Q: What does r²SCAN give for NiRh₂Zn [Cm]?
A: The magnetic moment is 0.00 μB/atom.

Q: What does r²SCAN give for Ti₃TaMn₂ [P4/mmm]?
A: The magnetic moment is 0.14 μB/atom.

Q: What does r2SCAN+rVV10 give for CBi₂ [Pc]?
A: The magnetic moment is 0.00 μB/atom.

Q: What does r²SCAN give for lammerite (Cu3(AsO4)2) [P21/c]?
A: The magnetic moment is 0.00 μB/atom.

Q: What does r2SCAN+rVV10 give for SrZn₂Sb₂ [P3̄m1]?
A: The magnetic moment is 0.00 μB/atom.

Q: What does optPBE-vdW give for Pd₃Co₂AgIn₂ [R3m]?
A: The magnetic moment is 0.42 μB/atom.

Q: What does r²SCAN give for SnMo₂O₆ [P2₁]?
A: The magnetic moment is 0.00 μB/atom.

Q: What does r²SCAN give for Gd₅As₂O₁₀Br [C2/m]?
A: The magnetic moment is 0.00 μB/atom.